With DFT-r2SCAN, we obtain for NaBaZrF₇ in Pnma, #62 (T = 300 K) a phonon thermal conductivity of 1.3 W/m·K, a κ_lat without phonon-isotope scattering of 1.3 W/m·K, a polycrystalline lattice thermal conductivity (100 nm grain size) of 1.2 W/m·K, a lattice component of thermal diffusivity of 0.50 mm²/s, a constant-volume heat capacity of 2.57 MJ/(m³ K) and an anharmonic linewidth/frequency (heat-capacity-weighted, %) of 5.9.
With r2SCAN+U shifted to the HSE06 gap, we obtain for NiCo₂AsO₆ in R3, #146 a refractive index for 589 nm light polarised normal to the c axis of 2.27 and a refractive index along the c axis at 589 nm of 2.20.
Calculations on Rb₄K₂Fe₂O₅ in C2/m, #12 with r2SCAN+U yield a vibrational free energy at 50 K of 35 meV atom⁻¹, a vibrational free energy at 100 K of 30 meV atom⁻¹, a vibrational free energy at 200 K of 8 meV atom⁻¹, a vibrational free energy at 298 K of -25 meV atom⁻¹, a vibrational free energy at 600 K of -165 meV atom⁻¹ and a vibrational free energy at 1000 K of -411 meV atom⁻¹.
Calculations on CaAg₂In in Fm3̄m, #225 (at a pressure of 4.5 GPa) with r2SCAN-L yield a calculated energy gap of 0.0 eV.
Calculations on CeVO₄Cl in C2/m, #12 with DFT-r2SCAN yield an avg. on-site spring constant k of Ce of 214 N/m, an avg. on-site spring constant k of V of 737 N/m, an avg. on-site spring constant k of O of 203 N/m and an avg. on-site spring constant k of Cl of 63 N/m.
Calculations on ZrTi₂Se₆ in R3̄, #148 ((0001) biaxial strain, ε = +3%) with rVV10 yield a wavenumber of the lowest-lying optical phonon at the Brillouin zone centre (negative if imaginary) of 48.77 cm⁻¹.
With DFT-r2SCAN, we obtain for PdPtB in Pmn21 a maximum ρλ over the transport axes of 20.7 ×10⁻¹⁶ Ω m².
Calculations on La₄Bi₂Sb in I4̄2d, #122 with r2SCAN+rVV10 yield a La magnetic moment of 0.22 μB.